DFT results

* Ti₅Fe₃ in P4/mmm: DFT-r2SCAN nearest neighbours (Ti–Fe) 2.55 Å
* Sc8Co2Sn in C2/m: DFT-r2SCAN nearest neighbours (Sc–Co) 2.51 Å, nearest neighbours (Sc–Sn) 3.11 Å
* Rh₅Pt in Amm2: DFT-r2SCAN nearest neighbours (Rh–Rh) 2.66 Å, nearest neighbours (Pt–Pt) 2.71 Å
* NbNi₁₅Sb₄ in P4/mmm: DFT-r2SCAN nearest neighbours (Nb–Ni) 2.55 Å, nearest neighbours (Ni–Ni) 2.55 Å, nearest neighbours (Ni–Sb) 2.60 Å